DFT results

At the r²SCAN+U level, NiFeTeO₆ (space group P4₂nm, #102) shows an average electron effective mass of 4.30 m_0.
According to vdW-DF-cx, Ta2Rh3 (space group Fdd2) has an electronic density of states near the Fermi level (within about 0.2 eV) of 0.694 states/eV per atom.